First-principles data

crystal; symmetry; theory; energy of formation [eV per atom]
Sb6SSe2Te6; No. 8; SevenNet-l3i5+D3(BJ) (machine-learned potential); -0.18
MoSiC2; P63mc; PBEsol; 0.28